Formula; Space group; Case; Theory; Sommerfeld coefficient γ [mJ/(mol K²)]
NiAuSn₂; No. 164; -; PBEsol+DMFT; 4.764
Ir₃Ni; No. 166; -; PBEsol+DMFT; 12.964
MnBSi; No. 11; -; PBEsol+DMFT; 1.467
Gd₄MnFe₃Si₄; No. 121; -; PBEsol+DMFT; 61.31
NiSe; No. 136; (110) facet, t_film = 9.1 Å; PBEsol+DMFT; 15.364
Fe₂CrCSn; No. 123; uniaxially strained by +1.5% along [001]; PBEsol+DMFT; 104.00
Hf₄V₂CN; No. 164; -; PBEsol+DMFT; 51.184
VS; Pnma; -0.8% uniaxial strain along [100]; PBEsol+DMFT; 7.406
Hf₂MoSiC₄; No. 156; P3m1 site ordering, fraction of unlike pairs = 40%; PBEsol+DMFT; 5.152
LiMgPdSn-type VFeCoSi; -; -; PBEsol+DMFT; 42.92
VCo₃B₂; No. 191; -; PBEsol+DMFT; 18.972
ZrCr₂Al₄; No. 139; -; PBEsol+DMFT; 19.026